Calculated properties

G₀W₀@r²SCAN predicts that aluminum arsenate (AlAsO4) in I-4, No. 82 has a one-shot GW band gap of 8.49 eV.